First-principles data

crystal & symmetry & method & result \\
\hline
RaAs$_2$O$_6$ & P-31m, No. 162 & PBEsol & unit cell volume (9 atoms) 126.7 Å³ \\
3R-copper(I) gallium oxide & - & HSE06 & volume of the unit cell (hexagonal axes) 131.8 Å³; number of formula units Z 3 \\
Heusler HfCu$_2$Al & Fm-3m, No. 225 & PBEsol & cell volume (Z = 4) 230.8 Å³ \\
Zn$_2$AlCr$_3$Se$_8$ & R-3m, No. 166 & r2SCAN & cell volume V (hexagonal axes) 880.3 Å³; number of formula units Z 3 \\
HfIrCu & Cmcm, No. 63 & r²SCAN+rVV10 & unit cell volume 190.7 Å³; number of atoms in the cell 12 \\
Gd$_3$SnO & Pm-3m, No. 221 & r²SCAN+rVV10 & unit cell volume 111.5 Å³; number of atoms in the cell 5; volume per atom 22.30 Å³ \\
TaMo6Cr & Cmmm & r2SCAN & unit cell volume (Z = 2) 246.9 Å³ \\
MgTl$_2$SiTeSe$_3$ & Cm, No. 8 & r2SCAN & volume of the unit cell (16 atoms) 459.5 Å³ \\
Mg$_3$Tl$_4$Al$_2$ & C2/m, No. 12 & r2SCAN & cell volume 425.3 Å³; number of atoms in the cell 18; volume per atom 23.63 Å³ \\
Pd$_4$Pt$_4$Sn & I4/mmm, No. 139 & r²SCAN+rVV10 & volume of the conventional unit cell (Z = 2) 275.0 Å³ \\
YGa3Al2 & P-3m1 & PBEsol & cell volume (Z = 1) 109.1 Å³; volume per atom 18.18 Å³ \\
YScGe & Cmcm & r2SCAN & unit cell volume 282.4 Å³; number of formula units Z 4 \\
ordered Sn$_{0.5}$Si$_{0.5}$P & I-42d, No. 122 & r2SCAN & conventional cell volume (16 atoms) 347.2 Å³; volume per atom 21.70 Å³ \\
ordered In$_{0.5}$Ga$_{0.5}$AlO$_3$ & R3, No. 146 & PBEsol & volume of the conventional unit cell (hexagonal axes) 294.7 Å³; number of atoms in the cell 30 \\
cubic perovskite thallium manganese trichloride & Pm-3m, No. 221 & PBEsol & conventional cell volume 118.5 Å³; number of formula units Z 1 \\
CdSSe$_4$ & Pmn2$_1$, No. 31 & rev-vdW-DF2 & unit cell volume 380.2 Å³; number of formula units Z 2 \\
Hf$_2$Sb$_3$Te & P4mm, No. 99 & r²SCAN+rVV10 & conventional cell volume (6 atoms) 145.7 Å³ \\
iron(III) vanadate (FeVO$_4$) & Pnma, No. 62 & r²SCAN+U & cell volume V (Z = 4) 288.2 Å³ \\
Sn2PbSi & R3m & PBE & unit cell volume (hexagonal axes) 411.8 Å³; number of atoms in the cell 12; volume per atom 34.32 Å³ \\
CaGa$_2$P$_2$O$_7$ & R32, No. 155 & PBEsol & cell volume (hexagonal axes, 36 atoms) 529.1 Å³ \\
TaSiC$_2$ & P6$_3$mc, No. 186 & PBE & cell volume V 100.1 Å³; number of atoms in the cell 8 \\
Ca$_2$FeO$_4$ & Cmce, No. 64 & r²SCAN+U & unit cell volume (Z = 4) 333.8 Å³; volume per atom 11.92 Å³ \\
BaSr$_2$V$_2$O$_8$ & R-3m, No. 166 & HSE06 & cell volume (hexagonal axes) 568.6 Å³; number of formula units Z 3 \\
Bi$_2$CuAlS$_5$ & Pmm2, No. 25 & r²SCAN+rVV10 & conventional cell volume 195.8 Å³; number of formula units Z 1; volume per atom 21.76 Å³ \\
Rb$_2$K$_2$LiAgAs$_2$ & P-1, No. 2 & MACE-MPA-0 (machine-learned potential) & volume of the conventional unit cell 256.3 Å³; number of atoms in the cell 8 \\
Sr2SnS4 & Ama2 & HISS & cell volume (Z = 4) 758.7 Å³ \\
SrSn$_3$Te$_4$ & Pm-3m, No. 221 & rSCAN & unit cell volume (Z = 1) 271.0 Å³ \\
Rh3Zn & Pm-3n & r2SCAN & unit cell volume (Z = 2) 113.4 Å³; volume per atom 14.17 Å³ \\
HfTi$_2$C$_3$ & I4/mmm, No. 139 & LDA & unit cell volume (12 atoms) 126.7 Å³; volume per atom 10.56 Å³ \\
BaIn2O4 & P63 & r2SCAN & unit cell volume (56 atoms) 1035 Å³; volume per atom 18.49 Å³ \\
Mg₇SeSTe₅ & Cm, no. 8 & PET-MAD-S 1.6 (machine-learned potential) & volume of the unit cell (Z = 2) 860.8 Å³; volume per atom 30.74 Å³ \\
ordered Cd$_{0.5}$Zn$_{0.5}$S$_{0.25}$Se$_{0.75}$ & P3m1, No. 156 & vdW-DF-C09 & volume of the conventional unit cell (8 atoms) 200.5 Å³; volume per atom 25.06 Å³ \\